First-principles data

r2SCAN+rVV10 gives a film of anti-ThCr2Si2-type Gd2BiO2 (101) on HfO2 (010) (Pbca) a shortest distance across the interface of 2.04 Å and an interfacial dipole of -1.50 eV.

r2SCAN+rVV10 gives a film of hexagonal MoSe2 (0001) on cubic Si (111) a shortest distance across the interface of 2.59 Å.

r2SCAN+rVV10 predicts that a film of orthorhombic VB (010) on tetragonal ZrO2 (100) has a shortest distance across the interface of 1.83 Å and an interfacial dipole of 0.587 eV.

r2SCAN+rVV10 predicts that I-43d Sc4C3(100) on P-421m BaS3(001) has a shortest distance across the interface of 1.71 Å.

r2SCAN+rVV10 gives a film of trigonal TiSe2 (0001) on rhombohedral Sb2TeSe2 (0001) a shortest distance across the interface of 3.58 Å.

r2SCAN+rVV10 predicts that a film of hexagonal Ru (0001) on rhombohedral Sr2NI (10-14), fit 2 has a shortest distance across the interface of 1.82 Å and an interfacial dipole of 2.60 eV.

r2SCAN+rVV10 predicts that a film of orthorhombic LaRh (001) on β-Zr2N2S (0001) has a shortest distance across the interface of 2.04 Å and an interfacial dipole of -0.93 eV.

r2SCAN+rVV10 predicts that a film of cubic ScPt3 (100) on tetragonal HfO2 (001) has a shortest distance across the interface of 2.02 Å and an interfacial dipole of 0.68 eV.

r2SCAN+rVV10 predicts that a film of fcc Pd (100) on tetragonal LaCuOSe (102) has a shortest distance across the interface of 2.06 Å and an interfacial dipole of 1.38 eV.

r2SCAN+rVV10 predicts that a film of orthorhombic NiSi (001) on monoclinic Y2MoO6 (110) has a shortest distance across the interface of 1.64 Å and an interfacial dipole of -1.08 eV.

r2SCAN+rVV10 predicts that a film of orthorhombic CsCuO (100) on SiC (100) (F-43m) has a shortest distance across the interface of 1.62 Å.

r2SCAN+rVV10 gives a film of hexagonal WC (10-10) on cubic LaP (100) a shortest distance across the interface of 1.89 Å and an interfacial dipole of 2.08 eV.

r2SCAN+rVV10 gives a film of cementite-type Cr3C (011) on tetragonal BiOF (001) a shortest distance across the interface of 1.95 Å and an interfacial dipole of 0.691 eV.

r2SCAN+rVV10 gives a film of hexagonal AuSn (10-11) on cubic ScAuSn (100) a shortest distance across the interface of 2.67 Å and an interfacial dipole of 0.637 eV.

r2SCAN+rVV10 predicts that C2/m Hf2Te(001) on P-3m1 HfS2(0001) has a shortest distance across the interface of 2.67 Å and an interfacial dipole of -1.78 eV.

r2SCAN+rVV10 gives a film of cubic NiAl (110) on tetragonal Bi2O2Se (103) a shortest distance across the interface of 1.81 Å.

r2SCAN+rVV10 gives a film of hexagonal Mo2GaC (0001) on orthorhombic InGaN2 (100) [wurtzite (11-20)] a shortest distance across the interface of 2.08 Å and an interfacial dipole of 1.01 eV.

r2SCAN+rVV10 gives a film of rhombohedral As (0001) on cubic ZrO2 (111) a shortest distance across the interface of 3.17 Å and an interfacial dipole of -0.45 eV.

r2SCAN+rVV10 predicts that a film of rhombohedral CuRhO2 (01-12) on cubic C (111) has a shortest distance across the interface of 1.42 Å.

r2SCAN+rVV10 gives P63/mmc C(0001) on Fdd2 PdF4(110) a shortest distance across the interface of 2.52 Å and an interfacial dipole of -4.44 eV.

r2SCAN+rVV10 predicts that a film of fluorite-type NiSi2 (110) on tetragonal CuBSe2 (101) has a shortest distance across the interface of 2.25 Å and an interfacial dipole of -0.01 eV.

r2SCAN+rVV10 predicts that a film of tetragonal MoSi2 (001) on tetragonal AgTaF6 (001) has a shortest distance across the interface of 1.88 Å and an interfacial dipole of 0.35 eV.

r2SCAN+rVV10 gives a film of cubic ZnGa2O4 (100) on monoclinic Li3TaO4 (001) a shortest distance across the interface of 1.86 Å and an interfacial dipole of 0.453 eV.